Calculated properties

- monoclinic Pd5 Zr1 in C2/m: DFT-r2SCAN mean Zr Bader volume 12.3 Å³, mean Pd Bader volume 16.4 Å³
- tetragonal Fe1 Ga8 Tb2 in P4/mmm: DFT-r2SCAN mean Tb Bader volume 16.5 Å³, mean Fe Bader volume 13.6 Å³, mean Ga Bader volume 18.9 Å³
- Mn2FeAs2 in Ibam: DFT-r2SCAN mean Mn Bader volume 12.7 Å³, mean Fe Bader volume 12.2 Å³, mean As Bader volume 23.8 Å³
- orthorhombic Ba1 Ga2 In1 in Pnma: DFT-r2SCAN mean Ba Bader volume 28.8 Å³, mean In Bader volume 28.2 Å³, mean Ga Bader volume 25.6 Å³
- C8H6Cl2HgN4 in P2/c: r²SCAN+rVV10 mean Hg Bader volume 19.1 Å³, mean C Bader volume 8.9 Å³, mean N Bader volume 15.0 Å³, mean H Bader volume 5.7 Å³, mean Cl Bader volume 29.7 Å³
- trigonal Bi1 Co1 O6 Se1 in P-31c: r²SCAN+U mean Bi Bader volume 17.4 Å³, mean Co Bader volume 7.2 Å³, mean Se Bader volume 6.4 Å³, mean O Bader volume 12.2 Å³
- PuC10O2N2H10Cl4 in P-1: r²SCAN+rVV10 mean N Bader volume 13.9 Å³, mean H Bader volume 4.7 Å³, mean Pu Bader volume 15.7 Å³, mean C Bader volume 10.4 Å³, mean O Bader volume 16.8 Å³, mean Cl Bader volume 33.0 Å³
- orthorhombic Fe2 In1 Y1 in Pmma: DFT-r2SCAN mean Y Bader volume 16.6 Å³, mean Fe Bader volume 15.2 Å³, mean In Bader volume 28.3 Å³
- monoclinic In1 Se8 Ti5 in C2/m: DFT-r2SCAN mean In Bader volume 28.3 Å³, mean Ti Bader volume 10.3 Å³, mean Se Bader volume 27.9 Å³
- orthorhombic Ag1 In1 S3 Ti1 in Cmcm: DFT-r2SCAN mean Ag Bader volume 23.7 Å³, mean In Bader volume 20.8 Å³, mean Ti Bader volume 9.1 Å³, mean S Bader volume 25.3 Å³
- trigonal Cs1 In1 O8 S2 in P-3: DFT-r2SCAN mean Cs Bader volume 36.4 Å³, mean In Bader volume 11.2 Å³, mean S Bader volume 3.5 Å³, mean O Bader volume 16.3 Å³
- triclinic C26H22N2O10S2 in P-1: r²SCAN+rVV10 mean C Bader volume 10.0 Å³, mean H Bader volume 5.1 Å³, mean O Bader volume 17.7 Å³, mean N Bader volume 13.4 Å³, mean S Bader volume 5.1 Å³